First-principles data

| Formula | Symmetry | Method | Result |
|---|---|---|---|
| Cu3 Pt1 | I4/mmm, tetragonal | PET-OMat-S (machine-learned potential) | conventional cell volume (Z = 4) 205.6 Å³; volume per atom 12.85 Å³ |
| PtNi5Si3 | Amm2 | DFT-PBE | conventional cell volume 217.3 Å³; number of atoms in the cell 18 |
| Cd6 S2 Se1 Te3 | P1, triclinic | SevenNet-l3i5+D3(BJ) (machine-learned potential) | conventional cell volume (12 atoms) 362.6 Å³; volume per atom 30.22 Å³ |
| Ca1 Fe1 O5 Sb1 | C2/c, monoclinic | r2SCAN+U | conventional cell volume (Z = 4) 417.6 Å³ |
| Ag1 Co1 La2 | P21/m, monoclinic | DFT-PBEsol | conventional cell volume 193.1 Å³; number of formula units Z 2 |
| K6 Mn7 O18 Sb3 | P-1, triclinic | r2SCAN+U | conventional cell volume (Z = 2) 964.2 Å³; volume per atom 14.18 Å³ |
| Fe1 P5 Si3 | P1, triclinic | r2SCAN+rVV10 | conventional cell volume 859.1 Å³; number of formula units Z 6 |
| bismuth triiodide | Pnma, orthorhombic | DFT-PBE | conventional cell volume (Z = 4) 887.4 Å³; volume per atom 55.46 Å³ |